First-principles data

Crystal & Space group & Case & Method & Result \\
\hline
hexagonal magnesium boron nitride & - & electrons & r²SCAN + SOC & thermoelectric power at room temperature and a carrier density of 1e+18 cm⁻³ -367 uV/K; thermoelectric power at room temperature and a carrier density of 1e+19 cm⁻³ -182 uV/K; thermoelectric power at room temperature and a carrier density of 1e+20 cm⁻³ -47 uV/K \\
KBrCl₂ & R-3m & - & GGA-PBEsol & C13 7.25 GPa; C33 26.79 GPa; C44 6.89 GPa; Poisson's ratio (Hill) 0.366; longitudinal acoustic velocity (polycrystalline average) 2.584 km s⁻¹; polycrystalline transverse sound velocity 1.187 km s⁻¹ \\